Computed values

Calculations on Mg on Hf's site next to Ti on Hf's site in monoclinic HfO2 (P21/c) with HSE06 hybrid DFT (remark: Mg_Hf–Ti_Hf(-4) may not be converged; shallow levels aren't counted) yield a lowest charge at which the defect is stable of -4 e.
Calculations on Ge on Zr's site next to N on O's site in monoclinic ZrO2 (P21/c) with HSE06 hybrid DFT (remark: shallow levels aren't counted) yield a lowest charge at which the defect is stable of -3 e.
Calculations on the Si-vacancy pair (Si<sub>Al</sub>–V<sub>O</sub>) in corundum (alumina) with HSE06 hybrid DFT (remark: Si_Al–v_O(-3) can rearrange into a lower defect; Si_Al–v_O can rearrange into a lower defect; shallow levels aren't counted) yield a lowest charge at which the defect is stable of -3 e.
With HSE06 hybrid DFT, we obtain for the Mg-Mg pair (Mg<sub>Sc</sub>–Mg<sub>Sc</sub>) in bixbyite scandium oxide (remark: shallow levels aren't counted) a lowest charge at which the defect is stable of -2 e.